Q: What does DFT-r2SCAN give for AuInAl (P4/nmm)?
A: The unit-cell volume (Z = 2) is 123.7 Å³.

Task: estimate the r²SCAN+D3(BJ)-ATM result for CuInSe2 (P-4m2).
Answer: volume of the unit cell 97.10 Å³ and number of atoms in the cell 4

Task: estimate the DFT-r2SCAN result for BaErCuS$_{3}$ (Cmcm).
Answer: cell volume V 545.3 Å³ and number of atoms in the cell 24

Q: What does SevenNet-0+D3(BJ) (machine-learned potential) give for Si$_{4}$N$_{4}$SO (Cm)?
A: The cell volume V is 248.6 Å³ and the number of formula units Z is 2.

Task: estimate the DFT-r2SCAN result for Gd$_{3}$CNBr (P3m1).
Answer: unit cell volume (6 atoms) 117.0 Å³

Q: What does DFT-r2SCAN give for LaAsTe (Pnma)?
A: The unit cell volume (Z = 4) is 346.4 Å³.

Task: estimate the DFT-r2SCAN result for Cs2Ag (P21/m).
Answer: unit cell volume (Z = 2) 396.0 Å³

Q: What does DFT-PBEsol give for ZrCo7 (P-6m2)?
A: The cell volume V is 91.81 Å³ and the number of atoms in the cell is 8.

Q: What does SevenNet-0 (machine-learned potential) give for Mn$_{2}$CrSiS$_{6}$ (R3)?
A: The cell volume V (hexagonal axes, 30 atoms) is 448.9 Å³.

Q: What does GFN1-xTB (tight binding) give for Cu$_{7}$Pb (Fm-3m)?
A: The cell volume is 496.9 Å³, the number of formula units Z is 4 and the volume per atom is 15.53 Å³.

Q: What does r²SCAN+rVV10 give for CuInO(AsO$_{4}$) (C2/c)?
A: The unit cell volume is 401.6 Å³ and the number of formula units Z is 4.

Task: estimate the DFT-PBEsol result for W$_{4}$Ge$_{3}$Si$_{5}$ (Cm).
Answer: cell volume 335.5 Å³ and number of formula units Z 2